First-principles data

NbTa2C3 [No. 164] was studied in LDA (remark: doubtful: it includes the strain energy of another functional's geometry), where its formation energy equals -0.7 eV per atom.
NaIOF2 [No. 63] was studied in r²SCAN, where its formation energy equals -1.6 eV per atom.
Pb2MgS2Se [No. 156] was studied in PET-MAD-S 1.6 (machine-learned potential), where its formation energy equals -1.0 eV per atom.
Within r²SCAN, CsBF4 [P4/n] is found to have a formation energy of -3.3 eV per atom. Experiment gives CsBF4 (Pnma) a formation enthalpy of -1887.8 kJ/mol (298 K).